Ta2O5 (Cmmm, no. 65) / PBE / unit cell volume (Z = 2) 193.7 Å³ / volume per atom 13.83 Å³
InGa2AlAs4 (R3m, no. 160) / r²SCAN / unit cell volume (hexagonal axes) 580.5 Å³ / number of atoms in the cell 24 / volume per atom 24.19 Å³
InAl5P4Bi2 (P3m1) / r²SCAN / cell volume V 295.0 Å³ / number of formula units Z 1
Ru2PdNi3GeSi2 (Amm2, no. 38) / r²SCAN / volume of the conventional unit cell 222.7 Å³ / number of formula units Z 2 / volume per atom 12.37 Å³
BaPbSeIF (P4/nmm, no. 129) / optB86b-vdW / cell volume V 309.2 Å³ / number of atoms in the cell 10 / volume per atom 30.92 Å³
RbNa2TaSe4 (I-42m, no. 121) / PET-MAD-S 1.6 (machine-learned potential) / unit cell volume 507.5 Å³ / number of formula units Z 2 / volume per atom 31.72 Å³
Ti2SnC MAX phase / MS2 / cell volume V 118.9 Å³ / number of atoms in the cell 8 / volume per atom 14.86 Å³
CaCu3Se3 (R-3, no. 148) / r²SCAN / unit-cell volume (hexagonal axes) 850.5 Å³ / number of atoms in the cell 42
HgCd3Se3Te (P3m1) / r²SCAN / unit-cell volume (8 atoms) 244.0 Å³
Ga3AlB2N6 (Cm, no. 8) / PET-MAD-S 1.6+D3(BJ) (machine-learned potential) / volume of the conventional unit cell 306.1 Å³ / number of atoms in the cell 24
K2FeRuO6 (R3m, no. 160) / PBEsol / cell volume (hexagonal axes, 30 atoms) 401.3 Å³
TiPdCuGa (F-43m, no. 216) / PBEsol / volume of the conventional unit cell 223.1 Å³ / number of atoms in the cell 16 / volume per atom 13.94 Å³
Co5O8 (C2, no. 5) / r2SCAN+U / unit cell volume (Z = 2) 257.7 Å³ / volume per atom 9.910 Å³
La2CN2O2 (P-3m1) / LDA / unit-cell volume (Z = 1) 110.8 Å³
LuAu3 (Pmmn) / PBEsol / conventional cell volume (Z = 2) 147.8 Å³
K2TeBr4I2 (I4/m, no. 87) / r2SCAN+rVV10 / unit cell volume (18 atoms) 639.0 Å³